Calculated properties

r2SCAN meta-GGA predicts that B2TeO6 in P21/c has a number of 2p electrons per oxygen atom in filled states of 4.9 and a VBM-referenced center of mass of the occupied O 2p partial DOS of -2.62 eV.
r2SCAN meta-GGA predicts that PdPtGe2 (palladium platinum germanide) in P-3m1, trigonal has a number of 4p electrons per germanium atom in filled states of 2.6 and a germanium 4p band centre (filled states only, Fermi level at zero) of -3.91 eV.
r2SCAN meta-GGA predicts that Li4FeSbPo2O12 in P1, triclinic has a number of 6p electrons per polonium atom in filled states of 1.4, a VBM-referenced center of mass of the occupied Po 6p partial DOS of -5.46 eV, a number of 2p electrons per oxygen atom in filled states of 5.0 and a VBM-referenced center of mass of the occupied O 2p partial DOS of -2.74 eV.
r2SCAN meta-GGA gives Sc6SiP2S3 in C2/m, monoclinic a number of 3p electrons per sulfur atom in filled states of 4.8 and a sulfur 3p band centre (filled states only, Fermi level at zero) of -5.08 eV.